Computed values

* C18H18ClNO in P-1: r²SCAN+rVV10 hole effective mass at 10 degrees from the crystallographic a direction 23 mₑ
* BeInCl3 in C2/m: r²SCAN+rVV10 hole effective mass at 4° from the normal to the bc plane 0.82 mₑ, b-axis hole effective mass 1.1 mₑ, m* of holes at 4° from the c-axis 9.7 mₑ